First-principles data

Formula	Space group	System	Functional	Median mean free path of heat-carrying phonons [nm]	Median velocity of the phonons responsible for heat conduction [km s⁻¹]	Median heat-carrier lifetime [ps]
monoclinic NiPt3Si4	No. 11	temp. 300 K	r²SCAN	31	2.2	12
orthorhombic rhodium oxyhydroxide (RhO(OH))	No. 31	temp. 600 K	r²SCAN	54	3.8	14
triclinic AgSnF6	No. 2	temp. 300 K	r²SCAN	9.5	2.2	4.1
Na3SbO4	P2/c	at 600 K	r²SCAN	7.1	3.4	2.1
triclinic CuZnW2O8	No. 1	temp. 600 K	r²SCAN	9.1	2.5	3.4
orthorhombic In5As3S3	No. 25	temp. 600 K	r2SCAN+rVV10	31	1.7	16
MnSiF6	R-3	at 300 K	r2SCAN+U	19	3.1	5.7
Li3Ni2SbO6	C2/m	at 300 K	r2SCAN+U	26	4.0	5.1